DFT results

Formula & Space group & Case & expt. & Functional & Remark & Result \\
\hline
KHClI & Pm, monoclinic & P = 4 GPa & - & PBEsol & - & lowest zone-center optical phonon frequency (negative if imaginary) 55.86 1/cm; average high-frequency dielectric constant 3.595; isotropically averaged refractive index n(λ → ∞) 1.896 \\
LaRhTe & P3m1, trigonal & - & - & r2SCAN & - & electric field gradient V$_{zz}$ at La -0.83 ×10²¹ V/m²; asymmetry parameter of the electric field gradient at La 0.00; La quadrupolar coupling magnitude 4.12 MHz; highest-frequency La NQR line 0.883 MHz; electric field gradient V$_{zz}$ at Rh 14.0 ×10²¹ V/m²; asymmetry parameter of the electric field gradient at Rh 0.00 \\
SrCoRhO$_{6}$ & P1, triclinic & - & - & r2SCAN+U & - & C$_{11}$ 207 GPa; C$_{12}$ 106 GPa; C$_{13}$ 66.7 GPa; C$_{22}$ 212 GPa; C$_{23}$ 69.4 GPa; C$_{33}$ 124 GPa \\
BaTeSe$_{2}$ & P4mm, tetragonal & - & - & r2SCAN & - & DOS near E$_{F}$ (about ±0.4 eV) 0.185 states/eV per atom \\
Ba$_{2}$RuO$_{5}$(OH) & Cm, monoclinic & - & - & r2SCAN & - & hull distance 29 meV per atom; cohesive energy E$_{c}$ 4.86 eV atom⁻¹; crystal density 5.50 g/cm3 \\
LiYbMn2P2 & P-3m1 & - & - & BEEF-vdW & not the ground state; doubtful & mean atomic volume 13.5 Å³ per atom \\
lutetium oxycarbonate & Fmm2, orthorhombic & - & - & r2SCAN & - & valence-band separation E$_{v1}$ − E$_{v2}$ 0.50 eV \\
ordered ZnTe$_{0.75}$Se$_{0.25}$ & R3m, rhombohedral & - & - & HSE06 & - & total magnetic moment per atom 0.00 μB per atom \\
Rb$_{2}$MnTe$_{2}$ & Ibam, orthorhombic & for T = 300 K & - & r2SCAN+rVV10 & - & median speed of the phonons responsible for heat conduction along the hardest heat-flow direction 0.87 km/s; median heat-carrier lifetime in the least thermally conductive direction 6.5 ps \\
lead telluride & P6$_{3}$/mmc, hexagonal & - & PbTe (Fm-3m): Poisson's ratio 0.28 (300 K, ultrasonic pulse-echo), transverse speed of sound 1559 m/s; PbTe (cubic, Fm-3m): Debye temperature 125 K (single crystal); PbTe (rock-salt, Fm-3m): longitudinal speed of sound 2910 m/s (ultrasonic) & PBEsol & - & second-order elastic constant C$_{44}$ 38.73 GPa; VRH Poisson's ratio 0.293; longitudinal sound speed in the polycrystalline material 2.931 km/s; transverse elastic wave velocity in the polycrystal 1.587 km/s; elastic Debye temperature θ$_{D}$ 162.8 K \\
Pt2CuZn & Fm-3m & - & - & HSEsol & - & DOS near E$_{F}$ (about ±0.2 eV) 0.120 states/eV per atom \\
CeFeO$_{3}$ orthoferrite & - & - & - & r2SCAN+U & - & mean atomic volume 12.1 Å³ per atom \\